phonons alone in r2SCAN, at 300 K run on LaSe4Y3 (R-3m) finished: electron λ_mfp (300 K, r2SCAN) = 3.8 nm
phonons alone in r2SCAN, at 300 K run on MgAg4 (I4/m) finished: electron λ_mfp (300 K, r2SCAN) = 31.7 nm
phonons alone in r2SCAN, at 300 K run on rocksalt SY finished: electron λ_mfp (300 K, r2SCAN) = 4.3 nm
phonons alone in r2SCAN, at 300 K run on ordered HoGe0.25Si0.75 (Pmm2) finished: electron λ_mfp (300 K, r2SCAN) = 7.8 nm